With r2SCAN meta-GGA, we obtain for orthorhombic Fe4Ni5Zn [Pmmm] a Fe 3d partial density of states at the Fermi level per eV per Fe atom of 0.53, a Ni 3d partial density of states at the Fermi level per eV per Ni atom of 0.38 and a Zn 3d partial density of states at the Fermi level per eV per Zn atom of 0.015.

Calculations on La2Ga2Si [Cmcm] with r2SCAN meta-GGA yield a ρλ along the worst axis of 69.6 ×10⁻¹⁶ Ω m² and a spin polarisation of the current of 19 %.

With HSE06 hybrid DFT, we obtain for NiAs-type MnSe a largest site-resolved magnetic moment of 4.47 μ_B, a magnetisation μ_0M of 0.00 T and a lowest energy among non-FM spin configurations, referenced to FM of -122 meV per magnetic atom.

Calculations on rhombohedral NaTlO2 [R-3m] with r2SCAN+SOC (remark: The undoped crystal's own electrons and holes change the coefficient by 10 μV/K or more up to 10¹⁹ per cm³ at 900 K, and the second set's often at heavier doping and lower temperature too. Those values hang on the gap, and on giving electrons and holes the same relaxation time. r2SCAN usually makes a gap too narrow. HSE06 gives these bands a gap of 1.80 eV) yield an intrinsic a-axis conductivity normalised by the relaxation time τ at 600 K of 0.00056 ×10¹⁸ per Ω m s, an intrinsic a-axis conductivity normalised by the relaxation time τ at 900 K of 0.031 ×10¹⁸ per Ω m s, an intrinsic c-axis conductivity per unit relaxation time (σ_c/τ) at T = 600 K of 0.00047 ×10¹⁸ per Ω m s and an intrinsic c-axis conductivity per unit relaxation time (σ_c/τ) at T = 900 K of 0.026 ×10¹⁸ per Ω m s.

Calculations on monoclinic Y3NiSi3 [C2/m] with r2SCAN meta-GGA yield a Ni-site V_zz of -2.40 ×10²¹ V/m², a η_Q(Ni) of 0.37, a magnitude of the Ni quadrupole coupling constant of 9.41 MHz and a highest NQR transition frequency for Ni of 4.81 MHz.

Calculations on rhombohedral HfNb3S6 [R-3] with MACE-MPA-0 (machine-learned potential) yield a lowest zone-centre optic mode frequency (negative when imaginary) of 53.72 1/cm.

Calculations on hole carriers in brushite (CaHPO4·2H2O) with HSE06+SOC (remark: The holes are so heavy that they may hop rather than move in bands, which the calculation assumes) yield a peak τ-scaled power factor σS²/τ at room temperature of 8.5 ×10¹⁰ W/(m K² s), a peak τ-scaled power factor σS²/τ at 600 K of 8.0 ×10¹⁰ W/(m K² s) and a peak τ-scaled power factor σS²/τ at 900 K of 6.6 ×10¹⁰ W/(m K² s).

With r2SCAN meta-GGA, we obtain for tetragonal SrMgCuGe2 [I-4m2] an average Bader charge of Sr of 1.37 e, an average Bader charge of Mg of 1.54 e, an average Bader charge of Cu of -0.29 e and an average Bader charge of Ge of -1.31 e.

With r2SCAN+rVV10, we obtain for Rb2GeP2 [Ibam] an average Bader charge of Rb of 0.77 e, an average Bader charge of Ge of 0.66 e and an average Bader charge of P of -1.10 e.

Calculations on tetragonal CrFe2Ni [I-4m2] with r2SCAN+SOC yield an orbital contribution to the Ni magnetic moment with spins oriented along the c axis of 0.032 μ_B and a μ_orb of Ni (spins ∥ a) of 0.028 μ_B.

Calculations on rhombohedral Rb4La3PuSe8 [R-3m] with r2SCAN+rVV10 yield an absolute local spin moment on Pu including SOC of 4.67 μ_B and a net spin moment with SOC of 4.85 μB per formula unit.

With r2SCAN meta-GGA, we obtain for monoclinic WNiPt3 [C2/c] a ħω_p of 3.30 eV, a root mean square (RMS) electron velocity on the Fermi surface of 2.78 ×10⁵ m/s, an interconnect figure of merit ρλ of 14.2 ×10⁻¹⁶ Ω m², an ω_p,min of 2.68 eV, a maximum plasma energy ħω_p of 3.94 eV and a resistivity × MFP along the best axis of 11.0 ×10⁻¹⁶ Ω m².